DFT results

Li2CrOsO6 [P21/c]
functional: DFT-r2SCAN
sizes of spin moments (with spin-orbit coupling, Cr): 2.02 μB
sizes of spin moments (with spin-orbit coupling, Os): 0.42 μB

Au3Cr [P6_3/mmc]
functional: DFT-r2SCAN
sizes of spin moments (with spin-orbit coupling, Cr): 3.84 μB

F6LiTcTl [P-31c]
functional: DFT-r2SCAN
sizes of spin moments (with spin-orbit coupling, Tc): 1.73 μB

IrO4Pt [P2/m]
functional: DFT-r2SCAN
sizes of spin moments (with spin-orbit coupling, Ir): 0.33 μB